Boltzmann equation in r2SCAN predicts that GaP3N6 (P1) (temperature: 300) has a mean κ_lat at T = 300 K obtained by solving the phonon Boltzmann equation with r2SCAN force constants of 48.48 W/m-K, a smallest principal value of the lattice thermal conductivity tensor at 300 K calculated with the r²SCAN functional of 43.7 W/m-K, a κph anisotropy ratio (max/min, 300 K, r2SCAN-BTE) of 1.22, a r2SCAN BTE mode-averaged phonon linewidth normalized by frequency at 300 K of 0.52 % and a coherence fraction κC/(κP + κC) at 300 K from r2SCAN BTE calculations of 0.19 %.
Boltzmann equation in r2SCAN predicts that TlCuHfS₃ (thallium copper hafnium sulfide) (Cmcm) (temperature: 300) has a mean κ_lat at T = 300 K obtained by solving the phonon Boltzmann equation with r2SCAN force constants of 1.49 W/m-K, a lattice thermal conductivity along the least conductive direction at 300 K (BTE, r2SCAN) of 0.37 W/m-K, a κph anisotropy ratio (max/min, 300 K, r2SCAN-BTE) of 5.93, a r2SCAN BTE mode-averaged phonon linewidth normalized by frequency at 300 K of 5.20 % and a coherence fraction κC/(κP + κC) at 300 K from r2SCAN BTE calculations of 12.00 %.